Simulation summary

| compound | space group | method | remark | result |
|---|---|---|---|---|
| Cs2CdV2O6Cl2 | Cm | r2SCAN | signs depend on the cell's orientation | piezoelectric constant e31 0.35 C m⁻²; piezoelectric constant e32 0.18 C m⁻²; piezoelectric constant e33 0.66 C m⁻²; piezoelectric constant e35 -0.05 C m⁻² |
| tetragonal InMn2AgTe4 | I-42m, No. 121 | r2SCAN+rVV10 and PBEsol+U | signs depend on the cell's orientation | piezoelectric constant e14 0.05 C m⁻²; piezoelectric constant e36 0.07 C m⁻² |
| Bi3InSe6 | Cmc21 | r2SCAN+rVV10 and r2SCAN | signs depend on the cell's orientation | piezoelectric constant e15 -2.33 C m⁻²; piezoelectric constant e24 1.21 C m⁻²; piezoelectric constant e31 -1.06 C m⁻²; piezoelectric constant e32 -0.68 C m⁻²; piezoelectric constant e33 1.76 C m⁻² |
| triclinic AlGaZnTeSe3 | P1, No. 1 | r2SCAN+rVV10 and r2SCAN | signs depend on the cell's orientation | piezoelectric constant e21 -0.01 C m⁻²; piezoelectric constant e22 -0.02 C m⁻²; piezoelectric constant e23 0.01 C m⁻²; piezoelectric constant e24 0.00 C m⁻²; piezoelectric constant e25 0.07 C m⁻²; piezoelectric constant e26 -0.01 C m⁻² |
| monoclinic Sn4SeS3 | Pm, No. 6 | r2SCAN+rVV10 and r2SCAN | signs depend on the cell's orientation | piezoelectric constant e11 0.17 C m⁻²; piezoelectric constant e12 0.07 C m⁻²; piezoelectric constant e13 -0.12 C m⁻²; piezoelectric constant e15 -0.04 C m⁻²; piezoelectric constant e24 0.02 C m⁻²; piezoelectric constant e26 0.15 C m⁻² |
| tetragonal ZnAs2 | I4122, No. 98 | r2SCAN | signs depend on the cell's orientation | piezoelectric constant e14 -0.33 C m⁻² |
| monoclinic Be2Si2AsP3 | C2, No. 5 | r2SCAN | signs depend on the cell's orientation | piezoelectric constant e34 -0.12 C m⁻²; piezoelectric constant e36 -0.12 C m⁻² |
| Ba2Cu2SeSF2 | P4mm | r2SCAN | signs depend on the cell's orientation | piezoelectric constant e15 0.07 C m⁻²; piezoelectric constant e31 0.08 C m⁻²; piezoelectric constant e33 0.06 C m⁻² |
| monoclinic ZrLaF7 | P21, No. 4 | r2SCAN | signs depend on the cell's orientation | piezoelectric constant e34 -0.01 C m⁻²; piezoelectric constant e36 -0.04 C m⁻² |
| monoclinic Ba3B6O11F2 | P21, No. 4 | r2SCAN | signs depend on the cell's orientation | piezoelectric constant e34 -0.18 C m⁻²; piezoelectric constant e36 -0.03 C m⁻² |
| Sr3Ga3TaSi2O14 | P321 | r2SCAN | signs depend on the cell's orientation | piezoelectric constant e11 -0.39 C m⁻²; piezoelectric constant e14 -0.07 C m⁻² |
| LiAlSi2O6·H2O | P1 | r2SCAN | signs depend on the cell's orientation | piezoelectric constant e31 -0.04 C m⁻²; piezoelectric constant e32 0.13 C m⁻²; piezoelectric constant e33 -0.02 C m⁻²; piezoelectric constant e34 -0.02 C m⁻²; piezoelectric constant e35 -0.04 C m⁻²; piezoelectric constant e36 0.10 C m⁻² |
| trigonal Cd7MgO8 | P3m1, No. 156 | r2SCAN | signs depend on the cell's orientation | piezoelectric constant e15 -0.46 C m⁻²; piezoelectric constant e22 0.08 C m⁻²; piezoelectric constant e31 -0.61 C m⁻²; piezoelectric constant e33 1.59 C m⁻² |
| triclinic VNb4O12 | P1, No. 1 | r2SCAN+U and HSE06 | signs depend on the cell's orientation | piezoelectric constant e11 0.40 C m⁻²; piezoelectric constant e12 0.03 C m⁻²; piezoelectric constant e13 1.15 C m⁻²; piezoelectric constant e14 -0.02 C m⁻²; piezoelectric constant e15 0.16 C m⁻²; piezoelectric constant e16 -2.85 C m⁻² |
| orthorhombic Cd2MgSe2S | Cmc21, No. 36 | r2SCAN+rVV10 and r2SCAN | signs depend on the cell's orientation | piezoelectric constant e15 -0.18 C m⁻²; piezoelectric constant e24 -0.19 C m⁻²; piezoelectric constant e31 -0.20 C m⁻²; piezoelectric constant e32 -0.19 C m⁻²; piezoelectric constant e33 0.41 C m⁻² |
| tetragonal Ga4GeSb2Se | I-42m, No. 121 | r2SCAN+rVV10 and r2SCAN | signs depend on the cell's orientation | piezoelectric constant e14 0.37 C m⁻²; piezoelectric constant e36 0.35 C m⁻² |
| monoclinic LiH3Se2O6 | Pc, No. 7 | r2SCAN | signs depend on the cell's orientation | piezoelectric constant e31 0.01 C m⁻²; piezoelectric constant e32 -0.07 C m⁻²; piezoelectric constant e33 0.06 C m⁻²; piezoelectric constant e35 -0.14 C m⁻² |
| trigonal RuRhSrO6 | P312, No. 149 | PBEsol+U | signs depend on the cell's orientation | piezoelectric constant e14 0.10 C m⁻²; piezoelectric constant e22 0.34 C m⁻² |
| Cu2CdGeSe2S2 | C2 | r2SCAN | signs depend on the cell's orientation | piezoelectric constant e14 -0.02 C m⁻²; piezoelectric constant e16 0.11 C m⁻²; piezoelectric constant e21 0.15 C m⁻²; piezoelectric constant e22 0.03 C m⁻²; piezoelectric constant e23 -0.14 C m⁻²; piezoelectric constant e25 -0.07 C m⁻² |
| Ag2AsPS4 | P1 | r2SCAN+rVV10 and r2SCAN | signs depend on the cell's orientation | piezoelectric constant e21 -0.12 C m⁻²; piezoelectric constant e22 -0.32 C m⁻²; piezoelectric constant e23 -0.17 C m⁻²; piezoelectric constant e24 0.04 C m⁻²; piezoelectric constant e25 -0.03 C m⁻²; piezoelectric constant e26 0.07 C m⁻² |
| Ca5Ga6O14 | Cmc21 | r2SCAN | signs depend on the cell's orientation | piezoelectric constant e15 -0.03 C m⁻²; piezoelectric constant e24 -0.10 C m⁻²; piezoelectric constant e31 0.11 C m⁻²; piezoelectric constant e32 -0.09 C m⁻²; piezoelectric constant e33 0.03 C m⁻² |
| langasite-type TaFe3Sr3Si2O14 | - | r2SCAN+U and HSE06 | signs depend on the cell's orientation | piezoelectric constant e11 -0.43 C m⁻²; piezoelectric constant e14 0.04 C m⁻² |
| monoclinic FeP3O9 | Cc, No. 9 | r2SCAN+U and HSE06 | signs depend on the cell's orientation | piezoelectric constant e31 -0.01 C m⁻²; piezoelectric constant e32 0.03 C m⁻²; piezoelectric constant e33 -0.02 C m⁻²; piezoelectric constant e35 -0.02 C m⁻² |
| trigonal Al2Y6SiS14 | P3, No. 143 | r2SCAN | signs depend on the cell's orientation | piezoelectric constant e11 -0.03 C m⁻²; piezoelectric constant e14 -0.01 C m⁻²; piezoelectric constant e15 -0.16 C m⁻²; piezoelectric constant e22 -0.04 C m⁻²; piezoelectric constant e31 -0.37 C m⁻²; piezoelectric constant e33 1.65 C m⁻² |